First-principles data

## Sn2GeSTe2 (space group P3m1)
r2SCAN results
cell volume V: 173.1 Å³
number of formula units Z: 1

## NbN (space group Pm-3m)
rMS-RPBEl results
cell volume V: 76.53 Å³
number of formula units Z: 3
volume per atom: 12.75 Å³

## monoclinic Al5Mo2SiTi (space group C2, no. 5)
r2SCAN results
cell volume V: 272.2 Å³
number of formula units Z: 2

## rhombohedral ordered In0.5Al0.5Sb (space group R3m, no. 160)
r2SCAN results
cell volume V (hexagonal axes, 24 atoms): 773.9 Å³

## AlB4P5 (space group R3m)
GFN1-xTB (tight binding) results
cell volume V (hexagonal axes): 411.8 Å³
number of atoms in the cell: 30
volume per atom: 13.73 Å³

## tetragonal MgMn2Rh3 (space group P4/mmm, no. 123)
MACE-MPA-0 (machine-learned potential) results
cell volume V: 86.73 Å³
number of atoms in the cell: 6

## Sb2GaP3 (space group P-6m2)
WC results
cell volume V (Z = 1): 151.1 Å³
volume per atom: 25.18 Å³

## CrB-type NbB (space group Cmcm)
PBEsol results
cell volume V (Z = 4): 89.50 Å³
volume per atom: 11.19 Å³

## tetragonal HfIr6Mo (space group P4/mmm, no. 123)
r2SCAN results
cell volume V (8 atoms): 119.0 Å³
volume per atom: 14.87 Å³

## chalcocyanite (CuO4S)
HSE06+D3 results
cell volume V (24 atoms): 269.5 Å³

## BaCu2SnS4 (space group I222)
r2SCAN results
cell volume V: 392.0 Å³
number of formula units Z: 2

## rhombohedral MgO (space group R3m, no. 160)
HSEsol results
cell volume V (hexagonal axes, Z = 12): 279.8 Å³

## CoPtIr2Si4 (space group Pm)
MACE-MPA-0 (machine-learned potential) results
cell volume V: 112.4 Å³
number of formula units Z: 1

## Ta2Se3 (space group P21/m)
PBEsol results
cell volume V: 193.6 Å³
number of formula units Z: 2
volume per atom: 19.36 Å³

## tetragonal GaMoTi4 (space group P4/mcc, no. 124)
MACE-MPA-0 (machine-learned potential) results
cell volume V (Z = 2): 205.2 Å³
volume per atom: 17.10 Å³

## cubic GeO2 (space group Pa-3, no. 205)
PET-OMat-S (machine-learned potential) results
cell volume V (12 atoms): 108.4 Å³
volume per atom: 9.031 Å³

## rhombohedral BeK4P2 (space group R-3m, no. 166)
PET-OMat-S (machine-learned potential) results
cell volume V (hexagonal axes, Z = 3): 686.9 Å³
volume per atom: 32.71 Å³

## tetragonal CaGePRh2 (space group I4mm, no. 107)
r2SCAN+D3(BJ) results
cell volume V: 164.5 Å³
number of formula units Z: 2

## monoclinic CaCuGa2Sn (space group C2, no. 5)
PBEsol results
cell volume V: 200.5 Å³
number of atoms in the cell: 10

## monoclinic Cs2La2PaSe6 (space group C2/m, no. 12)
r2SCAN+rVV10 results
cell volume V: 830.9 Å³
number of atoms in the cell: 22

## orthorhombic GaPtTm (space group Pnma, no. 62)
r2SCAN results
cell volume V (12 atoms): 224.9 Å³

## cubic IrSi (space group Pm-3m, no. 221)
PW91 results
cell volume V: 27.27 Å³
number of atoms in the cell: 2

## hexagonal SeTi (space group P6_3/mmc, no. 194)
PBEsol results
cell volume V (4 atoms): 65.94 Å³

## rhombohedral AgPSr2 (space group R-3m, no. 166)
rMS-RPBEl results
cell volume V (hexagonal axes): 418.3 Å³
number of atoms in the cell: 12